Calculated properties

Within r²SCAN, trigonal Ba1 Mg1 Na2 O8 P2 (P3̄) is found to have a volume of the conventional unit cell (Z = 1) of 169.4 Å³ and a volume per atom of 12.10 Å³.
Within GGA-PBEsol, V5Ag7 (C2/m) is found to have a volume of the conventional unit cell of 370.4 Å³, a number of formula units Z of 2 and a volume per atom of 15.44 Å³.
EuGeBr4 (C2) was studied in r2SCAN+rVV10, where its volume of the conventional unit cell equals 394.8 Å³ and its number of atoms in the cell equals 12.
Within r²SCAN, tetragonal zirconium germanate (P4̄m2) is found to have a volume of the conventional unit cell (6 atoms) of 64.02 Å³.
orthorhombic Al1 In2 Sb3 (Cmmm) was studied in r²SCAN, where its volume of the conventional unit cell equals 642.5 Å³, its number of atoms in the cell equals 24 and its volume per atom equals 26.77 Å³.
bct Sn (I4/mmm) was studied in PET-OMAD-S (machine-learned potential), where its volume of the conventional unit cell equals 52.16 Å³, its number of atoms in the cell equals 2 and its volume per atom equals 26.08 Å³.
Within r²SCAN, cubic C1 Ge3 Sn4 (P4̄3m) is found to have a volume of the conventional unit cell (Z = 1) of 201.3 Å³.
hexagonal Cu2 Ni3 Y1 (P6/mmm) was studied in vdW-DF3-opt2, where its volume of the conventional unit cell (Z = 1) equals 81.77 Å³.
Within r²SCAN, IrO2 (P42/mnm) is found to have a volume of the conventional unit cell (6 atoms) of 64.55 Å³ and a volume per atom of 10.76 Å³.
PbCeCuSe4 (P21/m) was studied in r²SCAN, where its volume of the conventional unit cell (Z = 2) equals 347.5 Å³.
Within r²SCAN, orthorhombic In3 Sc2 Ti1 (Cmmm) is found to have a volume of the conventional unit cell (Z = 4) of 510.0 Å³ and a volume per atom of 21.25 Å³.
rhombohedral B2 S4 Sr1 (R3̄) was studied in r²SCAN, where its volume of the conventional unit cell (hexagonal axes, Z = 9) equals 1423 Å³ and its volume per atom equals 22.59 Å³.
cubic F6 In1 Li1 Tl2 (Fm3̄m) was studied in r2SCAN+rVV10, where its volume of the conventional unit cell equals 576.4 Å³, its number of atoms in the cell equals 40 and its volume per atom equals 14.41 Å³.
Within r²SCAN, ThAsF (P4/nmm) is found to have a volume of the conventional unit cell of 119.5 Å³, a number of atoms in the cell of 6 and a volume per atom of 19.92 Å³.
Within r2SCANh, Ba8CdSn7O16 (Cm) is found to have a volume of the conventional unit cell of 1291 Å³ and a number of atoms in the cell of 64.
Within HSE, rhombohedral Cu1 Li1 S1 (R3̄m) is found to have a volume of the conventional unit cell (hexagonal axes) of 263.7 Å³ and a number of atoms in the cell of 18.
Within vdW-DF-cx, orthorhombic Ga1 Mn1 (Cmcm) is found to have a volume of the conventional unit cell (8 atoms) of 105.6 Å³ and a volume per atom of 13.20 Å³.
tetragonal Co1 Pt1 Si4 (P4/mmm) was studied in LAK, where its volume of the conventional unit cell (6 atoms) equals 85.43 Å³.
Within r²SCAN, Ba4Zn (I4/m) is found to have a volume of the conventional unit cell of 510.0 Å³ and a number of atoms in the cell of 10.
monoclinic Pd2 Pt8 Zn1 (C2/m) was studied in r²SCAN, where its volume of the conventional unit cell (Z = 2) equals 330.4 Å³.
Within GGA-PBEsol, Na2CdSiSe2Te2 (C2) is found to have a volume of the conventional unit cell (Z = 2) of 437.6 Å³ and a volume per atom of 27.35 Å³.
potarite (PdHg) was studied in mBEEF, where its volume of the conventional unit cell (2 atoms) equals 34.80 Å³ and its volume per atom equals 17.40 Å³.
Within r2SCAN+rVV10, triclinic rhodium(III) iodide (P1̄) is found to have a volume of the conventional unit cell of 509.9 Å³ and a number of formula units Z of 4.
Within PBEsol+D3(BJ), orthorhombic Ga2 In1 P3 (Imm2) is found to have a volume of the conventional unit cell of 258.8 Å³, a number of formula units Z of 2 and a volume per atom of 21.56 Å³.